Calculated properties

- AgCu3F9 (P21, monoclinic): r2SCAN+U EFG tensor eigenvalue Vzz for Ag -21.7 ×10²¹ V/m², EFG asymmetry parameter η at the Ag site 0.85
- Y6Zn5Si (Cmmm, orthorhombic): r2SCAN meta-GGA EFG tensor eigenvalue Vzz for Si 0.60 ×10²¹ V/m², EFG asymmetry parameter η at the Si site 0.31
- Sr2BeZrS5 (Cmc21, orthorhombic): r2SCAN meta-GGA EFG tensor eigenvalue Vzz for Be -0.33 ×10²¹ V/m², EFG asymmetry parameter η at the Be site 0.78, magnitude of the Be quadrupole coupling constant 0.417 MHz, position of the highest-frequency peak in the beryllium NQR spectrum 0.229 MHz, EFG tensor eigenvalue Vzz for Zr -7.84 ×10²¹ V/m², EFG asymmetry parameter η at the Zr site 0.19
- Ag2NiCr3Se8 (R-3m, rhombohedral): r2SCAN meta-GGA EFG tensor eigenvalue Vzz for Ag -0.79 ×10²¹ V/m², EFG asymmetry parameter η at the Ag site 0.00, EFG tensor eigenvalue Vzz for Ni 0.09 ×10²¹ V/m², EFG asymmetry parameter η at the Ni site 0.00, magnitude of the Ni quadrupole coupling constant 0.356 MHz, position of the highest-frequency peak in the nickel NQR spectrum 0.178 MHz
- PbCoHBP2O9 (P-1): r2SCAN+U EFG tensor eigenvalue Vzz for Pb -7.83 ×10²¹ V/m², EFG asymmetry parameter η at the Pb site 0.90, EFG tensor eigenvalue Vzz for Co 9.20 ×10²¹ V/m², EFG asymmetry parameter η at the Co site 0.31, magnitude of the Co quadrupole coupling constant 93.4 MHz, position of the highest-frequency peak in the cobalt NQR spectrum 19.8 MHz
- (NH4)2NaGaF6 (Fm-3m, cubic): r2SCAN meta-GGA EFG tensor eigenvalue Vzz for Na 0.00 ×10²¹ V/m², EFG tensor eigenvalue Vzz for Ga 0.00 ×10²¹ V/m², EFG tensor eigenvalue Vzz for N 0.00 ×10²¹ V/m², EFG tensor eigenvalue Vzz for H 3.25 ×10²¹ V/m², EFG asymmetry parameter η at the H site 0.00, magnitude of the H quadrupole coupling constant 0.224 MHz
- NiAuF (Cmc21, orthorhombic): r2SCAN meta-GGA EFG tensor eigenvalue Vzz for Ni 5.48 ×10²¹ V/m², EFG asymmetry parameter η at the Ni site 0.13, magnitude of the Ni quadrupole coupling constant 21.5 MHz, position of the highest-frequency peak in the nickel NQR spectrum 10.8 MHz, EFG tensor eigenvalue Vzz for F 9.70 ×10²¹ V/m², EFG asymmetry parameter η at the F site 0.93
- Sr2AgIn2 (C2/m): r2SCAN meta-GGA EFG tensor eigenvalue Vzz for Ag 6.49 ×10²¹ V/m², EFG asymmetry parameter η at the Ag site 0.49
- K2YF5 (potassium yttrium pentafluoride) (Pnma, orthorhombic): r2SCAN meta-GGA EFG tensor eigenvalue Vzz for K 1.34 ×10²¹ V/m², EFG asymmetry parameter η at the K site 0.93, magnitude of the K quadrupole coupling constant 1.96 MHz, position of the highest-frequency peak in the potassium NQR spectrum 1.11 MHz, EFG tensor eigenvalue Vzz for Y -5.60 ×10²¹ V/m², EFG asymmetry parameter η at the Y site 0.34
- Y10NiAl3 (P63/mmc): r2SCAN meta-GGA EFG tensor eigenvalue Vzz for Ni 10.1 ×10²¹ V/m², EFG asymmetry parameter η at the Ni site 0.00, magnitude of the Ni quadrupole coupling constant 39.7 MHz, position of the highest-frequency peak in the nickel NQR spectrum 19.9 MHz, EFG tensor eigenvalue Vzz for Al -1.34 ×10²¹ V/m², EFG asymmetry parameter η at the Al site 0.94
- SrLaPdAg (Amm2, orthorhombic): r2SCAN meta-GGA EFG tensor eigenvalue Vzz for Ag 6.08 ×10²¹ V/m², EFG asymmetry parameter η at the Ag site 0.25
- TbPdSn (Pnma): r2SCAN meta-GGA EFG tensor eigenvalue Vzz for Pd 4.67 ×10²¹ V/m², EFG asymmetry parameter η at the Pd site 0.33, magnitude of the Pd quadrupole coupling constant 74.4 MHz, position of the highest-frequency peak in the palladium NQR spectrum 21.9 MHz, EFG tensor eigenvalue Vzz for Sn 11.5 ×10²¹ V/m², EFG asymmetry parameter η at the Sn site 0.01